compound  symmetry  functional  linear specific heat coefficient γ [mJ/(mol K²)]
monoclinic RuSbAs  #14  PBEsol+DMFT  4.365
TiTaCo6  Pmm2  PBEsol+DMFT  64.728